{"formula": "InGaTe2S", "sg": "Cm, no. 8", "xc": "r2SCAN+rVV10", "conventional cell volume (Z = 4) [Å³]": 576.8}
{"formula": "Li2BiSbO4", "sg": "P2/m, no. 10", "xc": "PBEsol", "cell volume V (Z = 1) [Å³]": 103.1, "volume per atom [Å³]": 12.88}
{"formula": "CaMn3Ge", "sg": "Pm, no. 6", "xc": "r2SCAN", "unit cell volume (5 atoms) [Å³]": 105.9, "volume per atom [Å³]": 21.17}
{"formula": "TaPt2", "sg": "Cmcm", "xc": "HSE06", "unit cell volume [Å³]": 192.2, "number of atoms in the cell": 12, "volume per atom [Å³]": 16.02}
{"formula": "SrGa2O4", "sg": "Fd-3m, no. 227", "xc": "r2SCANh", "volume of the unit cell (56 atoms) [Å³]": 696.3}
{"formula": "YZr4N6", "sg": "Cmcm", "xc": "r2SCAN", "unit cell volume [Å³]": 561.4, "number of formula units Z": 4}
{"formula": "Hf2TiB6", "sg": "R-3m, no. 166", "xc": "PBEsol", "unit cell volume (hexagonal axes) [Å³]": 252.0, "number of formula units Z": 3}
{"formula": "Ca5ZnO6", "sg": "C2/m, no. 12", "xc": "r2SCAN", "unit cell volume (Z = 2) [Å³]": 313.6}
{"formula": "ZnSnO3", "sg": "C2/m, no. 12", "xc": "PBE", "cell volume [Å³]": 254.8, "number of formula units Z": 4}
{"formula": "ThGeTe", "sg": "I4/mmm", "xc": "r2SCAN+rVV10", "volume of the unit cell [Å³]": 325.1, "number of atoms in the cell": 12}
{"formula": "AgMn12Se12At", "sg": "P1, no. 1", "xc": "HSE06", "unit cell volume (26 atoms) [Å³]": 693.9, "volume per atom [Å³]": 26.69}
{"formula": "Mg2Rh6C", "sg": "Fm-3m, no. 225", "xc": "SCAN+rVV10", "volume of the conventional unit cell [Å³]": 476.4, "number of atoms in the cell": 36}
{"formula": "Ca3Y", "sg": "Cmmm, no. 65", "xc": "PET-MAD-S 1.6 (machine-learned potential)", "conventional cell volume (8 atoms) [Å³]": 317.8}
{"formula": "Sn2OFBr", "sg": "Cmme", "xc": "PBEsol", "volume of the conventional unit cell [Å³]": 394.6, "number of atoms in the cell": 20, "volume per atom [Å³]": 19.73}
{"formula": "cubic perovskite NaNbO3", "xc": "r2SCAN", "volume of the unit cell [Å³]": 61.46, "number of formula units Z": 1}
{"formula": "Heusler MnRu2Si", "xc": "SevenNet-l3i5 (machine-learned potential)", "remark": "not the ground state", "unit cell volume (Z = 4) [Å³]": 207.8}